Calculated properties

1. DyAsS (Pnma): r²SCAN electrons per atom (filled shells, Dy 5d) 2.0, electrons per atom (filled shells, As 4s) 1.7, band centre from the Fermi level (filled shells, As 4s) -10.96 eV, electrons per atom (filled shells, As 4p) 3.4, electrons per atom (filled shells, S 3p) 4.7, band centre from the Fermi level (filled shells, S 3p) -3.34 eV
2. Mo2Mn4Al3C3 (molybdenum manganese aluminum carbide) (C2/c): r²SCAN electrons per atom (filled shells, C 2p) 3.3, band centre from the Fermi level (filled shells, C 2p) -5.16 eV
3. Hf2ON2 (P1): r²SCAN electrons per atom (filled shells, Hf 5d) 1.9, band centre from the valence band top (filled shells, Hf 5d) -3.39 eV, electrons per atom (filled shells, O 2p) 5.0, band centre from the valence band top (filled shells, O 2p) -4.17 eV, electrons per atom (filled shells, N 2p) 4.2, band centre from the valence band top (filled shells, N 2p) -2.24 eV
4. RbSrYCl6 (rubidium strontium yttrium chloride) (P-31c): r2SCAN+rVV10 electrons per atom (filled shells, Rb 4p) 6.0, band centre from the valence band top (filled shells, Rb 4p) -7.95 eV, electrons per atom (filled shells, Y 4d) 1.6, electrons per atom (filled shells, Cl 3p) 5.6, band centre from the valence band top (filled shells, Cl 3p) -0.84 eV